Calculated properties

Cd2Si in Fm-3m by hybrid DFT (HSE06) -> atomic volume 22.3 Å³/atom
Pt4V in I4/m by PET-OMat-S (machine-learned potential) -> atomic volume 15.0 Å³/atom
TiGe3O8 in Cmmm by hybrid DFT (HSE06) -> atomic volume 9.6 Å³/atom
ScLaS3 in Pnma by DFT (r2SCAN) -> atomic volume 22.9 Å³/atom